* Cu₃Zn₈Zr₃ (Immm): r2SCAN energy above hull 43 meV/atom, cohesive energy 3.14 eV/atom, states at Fermi level 0.45 per eV per atom, unenhanced Sommerfeld coefficient 15.0 mJ/(mol K²), density 7.68 g/cm³
* CuMg₂Zr (P4mm): r2SCAN energy above hull 42 meV/atom, cohesive energy 3.31 eV/atom, states at Fermi level 0.50 per eV per atom, unenhanced Sommerfeld coefficient 4.76 mJ/(mol K²), density 4.34 g/cm³
* MnNbRhTi (P4mm): r2SCAN energy above hull 89 meV/atom, cohesive energy 5.31 eV/atom, states at Fermi level 0.45 per eV per atom, unenhanced Sommerfeld coefficient 4.28 mJ/(mol K²), density 8.11 g/cm³
* Pt₅SbZr (P4/mmm): r2SCAN energy above hull 12 meV/atom, cohesive energy 6.01 eV/atom, states at Fermi level 0.45 per eV per atom, unenhanced Sommerfeld coefficient 7.42 mJ/(mol K²), density 15.91 g/cm³, formation energy with spin-orbit coupling -0.727 eV/atom
* HfInPdRh (F4̄3m): r2SCAN energy above hull 36 meV/atom, cohesive energy 5.34 eV/atom, states at Fermi level 0.57 per eV per atom, unenhanced Sommerfeld coefficient 5.40 mJ/(mol K²), density 12.18 g/cm³, formation energy with spin-orbit coupling -0.767 eV/atom
* Rh₃RuZr₄ (P4/mmm): r2SCAN energy above hull 59 meV/atom, cohesive energy 6.45 eV/atom, states at Fermi level 0.83 per eV per atom, unenhanced Sommerfeld coefficient 15.68 mJ/(mol K²), density 9.16 g/cm³
* LaYNiCu (Amm2): r2SCAN energy above hull 24 meV/atom, cohesive energy 4.39 eV/atom, states at Fermi level 0.88 per eV per atom, unenhanced Sommerfeld coefficient 8.32 mJ/(mol K²), density 6.50 g/cm³
* CuIrMg₃PdY₃ (P6̄): r2SCAN energy above hull 0.0 meV/atom, cohesive energy 4.17 eV/atom, states at Fermi level 0.73 per eV per atom, unenhanced Sommerfeld coefficient 15.57 mJ/(mol K²), density 6.14 g/cm³, formation energy with spin-orbit coupling -0.546 eV/atom
* Mg₂Sr₃ (P4/mbm): r2SCAN energy above hull 56 meV/atom, cohesive energy 1.77 eV/atom, states at Fermi level 0.98 per eV per atom, unenhanced Sommerfeld coefficient 11.55 mJ/(mol K²), density 2.42 g/cm³
* MgSc₂ (I4/mmm): r2SCAN energy above hull 0.0 meV/atom, cohesive energy 3.29 eV/atom, states at Fermi level 0.54 per eV per atom, unenhanced Sommerfeld coefficient 3.78 mJ/(mol K²), density 2.62 g/cm³
* NaRuIrP2 (I-4m2): r2SCAN energy above hull 0.0 meV/atom, cohesive energy 4.95 eV/atom, states at Fermi level 0.24 per eV per atom, unenhanced Sommerfeld coefficient 2.85 mJ/(mol K²), density 8.01 g/cm³, formation energy with spin-orbit coupling -0.683 eV/atom
* AsLa₄PS₂ (P2/m): r2SCAN+rVV10 energy above hull 3 meV/atom, cohesive energy 5.90 eV/atom, states at Fermi level 0.36 per eV per atom, unenhanced Sommerfeld coefficient 6.72 mJ/(mol K²), density 5.60 g/cm³
* ScRu2In (Cm): r2SCAN energy above hull 86 meV/atom, cohesive energy 5.05 eV/atom, states at Fermi level 0.43 per eV per atom, unenhanced Sommerfeld coefficient 4.08 mJ/(mol K²), density 9.05 g/cm³
* Ba₄Bi₃CuO₁₂ (I4/mmm): r2SCAN+U energy above hull 9 meV/atom, states at Fermi level 0.06 per eV per atom, unenhanced Sommerfeld coefficient 2.8 mJ/(mol K²), density 7.76 g/cm³, formation energy with spin-orbit coupling -1.897 eV/atom
* NiPd₄Sn₃Sr₂ (P4̄m2): r2SCAN energy above hull 90 meV/atom, cohesive energy 4.02 eV/atom, states at Fermi level 0.54 per eV per atom, unenhanced Sommerfeld coefficient 12.8 mJ/(mol K²), density 7.66 g/cm³, formation energy with spin-orbit coupling -0.578 eV/atom
* LaO₂SbY (I4mm): r2SCAN energy above hull 44 meV/atom, cohesive energy 6.20 eV/atom, states at Fermi level 0.15 per eV per atom, unenhanced Sommerfeld coefficient 1.80 mJ/(mol K²), density 5.95 g/cm³, formation energy with spin-orbit coupling -2.947 eV/atom
* hexavanadium tridecaoxide (V₆O₁₃) (Fmmm): r2SCAN energy above hull 11 meV/atom, cohesive energy 6.00 eV/atom, states at Fermi level 0.28 per eV per atom, unenhanced Sommerfeld coefficient 12.3 mJ/(mol K²), density 3.97 g/cm³; vs experiment: V6O13 (C2/m): density 3.92 g/cm³
* HfTiIr (Imma): r2SCAN energy above hull 0.0 meV/atom, cohesive energy 6.90 eV/atom, states at Fermi level 0.67 per eV per atom, unenhanced Sommerfeld coefficient 4.77 mJ/(mol K²), density 13.5 g/cm³, formation energy with spin-orbit coupling -0.851 eV/atom
* F₅PdPt (C2/c): r2SCAN energy above hull 107 meV/atom, cohesive energy 3.38 eV/atom, states at Fermi level 0.12 per eV per atom, unenhanced Sommerfeld coefficient 2.03 mJ/(mol K²), density 5.93 g/cm³, formation energy with spin-orbit coupling -1.362 eV/atom
* Ba₆InSn₂ (Immm): r2SCAN energy above hull 94 meV/atom, cohesive energy 2.91 eV/atom, states at Fermi level 0.56 per eV per atom, unenhanced Sommerfeld coefficient 11.88 mJ/(mol K²), density 4.64 g/cm³, formation energy with spin-orbit coupling -0.568 eV/atom
* AgInLiSc (F4̄3m): r2SCAN energy above hull 0.0 meV/atom, cohesive energy 3.12 eV/atom, states at Fermi level 0.15 per eV per atom, unenhanced Sommerfeld coefficient 1.40 mJ/(mol K²), density 6.22 g/cm³
* GaLa₂Si₂ (C2/m): r2SCAN energy above hull 36 meV/atom, cohesive energy 4.78 eV/atom, states at Fermi level 0.30 per eV per atom, unenhanced Sommerfeld coefficient 3.55 mJ/(mol K²), density 5.51 g/cm³
* Al₃Mg₂MnS₈ (R3̄m): r2SCAN energy above hull 31 meV/atom, cohesive energy 4.24 eV/atom, states at Fermi level 0.14 per eV per atom, unenhanced Sommerfeld coefficient 4.6 mJ/(mol K²), density 2.76 g/cm³
* BiMg₄ (I4/m): r2SCAN energy above hull 104 meV/atom, cohesive energy 1.88 eV/atom, states at Fermi level 0.33 per eV per atom, unenhanced Sommerfeld coefficient 3.85 mJ/(mol K²), density 4.25 g/cm³, formation energy with spin-orbit coupling -0.039 eV/atom
* B₂Fe₅GeSc₂ (P4/mbm): r2SCAN energy above hull 227 meV/atom, cohesive energy 4.99 eV/atom, states at Fermi level 0.47 per eV per atom, unenhanced Sommerfeld coefficient 11.1 mJ/(mol K²), density 6.52 g/cm³
* GdSi2 (I41/amd): r2SCAN energy above hull 41 meV/atom, cohesive energy 5.03 eV/atom, states at Fermi level 0.46 per eV per atom, unenhanced Sommerfeld coefficient 3.27 mJ/(mol K²), density 6.08 g/cm³; vs experiment: density 6.19 g/cm³ (tetragonal, theoretical density)
* M23C6-type C₆Cr₂₁Mo₂: r2SCAN energy above hull 111 meV/atom, cohesive energy 4.40 eV/atom, states at Fermi level 0.65 per eV per atom, unenhanced Sommerfeld coefficient 44.7 mJ/(mol K²), density 7.33 g/cm³
* Ni₉Sc₂Sr (R3̄m): r2SCAN energy above hull 37 meV/atom, cohesive energy 4.56 eV/atom, states at Fermi level 0.76 per eV per atom, unenhanced Sommerfeld coefficient 21.4 mJ/(mol K²), density 7.17 g/cm³
* GePdSr₂ (Amm2): r2SCAN energy above hull 50 meV/atom, cohesive energy 3.56 eV/atom, states at Fermi level 0.51 per eV per atom, unenhanced Sommerfeld coefficient 4.80 mJ/(mol K²), density 5.07 g/cm³
* ScSn (Cmcm): r2SCAN energy above hull 35 meV/atom, cohesive energy 4.30 eV/atom, states at Fermi level 0.57 per eV per atom, unenhanced Sommerfeld coefficient 2.68 mJ/(mol K²), density 5.72 g/cm³, formation energy with spin-orbit coupling -0.662 eV/atom
* Ga₂MnTa₆ (P6̄2m): r2SCAN energy above hull 60 meV/atom, cohesive energy 6.47 eV/atom, states at Fermi level 0.51 per eV per atom, unenhanced Sommerfeld coefficient 10.89 mJ/(mol K²), density 14.3 g/cm³, formation energy with spin-orbit coupling -0.185 eV/atom
* Pt₂SrZn₉ (I4₁/amd): r2SCAN energy above hull 0.0 meV/atom, cohesive energy 2.63 eV/atom, states at Fermi level 0.51 per eV per atom, unenhanced Sommerfeld coefficient 14.4 mJ/(mol K²), density 9.08 g/cm³, formation energy with spin-orbit coupling -0.421 eV/atom